compound	symmetry	functional	energy separation between the two highest valence bands [eV]
BaCa$_3$S$_4$	P6$_3$/mmc	r2SCAN+rVV10	0.10
C$_{21}$H$_{16}$N$_2$	P$\bar{1}$	r2SCAN+rVV10	0.18